(110)-oriented CsCl-type IrTm surface by DFT-r2SCAN -> adsorption energy of CO by r2SCAN -2.36 eV
CuIn [P63/mmc] by DFT-HSE06 -> formation energy 0.01 eV per atom
cubic BaGePt [P2_13, #198] by DFT-r2SCAN -> states at the Fermi level 0.21 per eV per atom
Rb2Ti(IO3)6 [R-3] by DFT-r2SCAN -> highest polar longitudinal frequency 833 cm-1
Sr2MgAu3Al4 [P-4m2] by DFT-r2SCAN -> resistivity times mean free path along worst axis 27.7 ×10⁻¹⁶ Ω m²
tetragonal Al2B2F2O6Sn [I4_1/amd, #141], Si(B) by r²SCAN with HSE06 band edges -> zero phonon line (electron capture at charge +1) 2.99 eV, relaxation energy (electron capture at charge +1) 2.50 eV, mean phonon energy (electron capture at charge +1) 24 meV, lower bound on the Huang Rhys factor (electron capture at charge +1) 103.0, classical barrier to nonradiative capture (electron capture at charge +1) 0.02 eV
tetragonal LaPdSb2 [P4/nmm, #129] by PBEsol + spin-orbit coupling -> plasma energy 3.5 eV, root mean square Fermi speed 0.39 ×10⁶ m/s, coupling weighted logarithmic mean phonon energy 4.9 meV, coupling weighted root mean square phonon energy 8.1 meV, lambda times mean square phonon energy 98 meV², phonon energy below which half of lambda lies 3.7 meV
orthorhombic AsErTe [Pnma, #62] by DFT-r2SCAN -> elastic constant (C11) 130 GPa, elastic constant (C12) 55.7 GPa, elastic constant (C13) 38.2 GPa, elastic constant (C22) 133 GPa, elastic constant (C23) 38.4 GPa, elastic constant (C33) 122 GPa